{"compound": "YCo2Cu3", "space_group": "Cmmm", "system": "double counting: fixed, bands: r2scan, kelvin: 600", "method": "r2SCAN+DMFT at 600 K with a fixed double counting", "smaller of the magnetic-ion shares of the valence and conduction band edge states in DMFT, taken as 0 when no gap exists or a wide band sets it [%]": 0.00, "electronic heat capacity coefficient by DMFT [mJ/(mol K²)]": 33.0}
{"compound": "Co2Si3", "space_group": "P-3m1, no. 164", "system": "double counting: fixed, bands: r2scan, kelvin: 600", "method": "r2SCAN+DMFT at 600 K with a fixed double counting", "smaller of the magnetic-ion shares of the valence and conduction band edge states in DMFT, taken as 0 when no gap exists or a wide band sets it [%]": 0.00, "electronic heat capacity coefficient by DMFT [mJ/(mol K²)]": 4.0}
{"compound": "Ni2Hf2Si3", "space_group": "Cmcm, no. 63", "method": "PBEsol+DMFT at 600 K with a fixed double counting", "smaller of the magnetic-ion shares of the valence and conduction band edge states in DMFT, taken as 0 when no gap exists or a wide band sets it [%]": 0.00, "electronic heat capacity coefficient by DMFT [mJ/(mol K²)]": 6.58}
{"compound": "Al4Cu2Fe3Mg", "space_group": "P4/mmm, no. 123", "system": "double counting: fixed, bands: pbesol, kelvin: 600", "method": "PBEsol+DMFT at 600 K with a fixed double counting", "smaller of the magnetic-ion shares of the valence and conduction band edge states in DMFT, taken as 0 when no gap exists or a wide band sets it [%]": 0.00, "electronic heat capacity coefficient by DMFT [mJ/(mol K²)]": 44}